{"formula": "BeK₄P₂", "sg": "R-3m", "xc": "PBEsol", "volume of the unit cell (hexagonal axes, 21 atoms) [Å³]": 658.1, "volume per atom [Å³]": 31.34}
{"formula": "Fe₂RbOF₅", "sg": "Imma", "xc": "r²SCAN+U", "volume of the unit cell (36 atoms) [Å³]": 559.8}
{"formula": "CuBaAs₂", "sg": "Cmcm", "xc": "PET-MAD-S 1.6 (machine-learned potential)", "volume of the unit cell (Z = 4) [Å³]": 363.1}
{"formula": "Ag₃Ti", "sg": "Fm-3m", "xc": "r2SCAN", "volume of the unit cell (16 atoms) [Å³]": 271.3}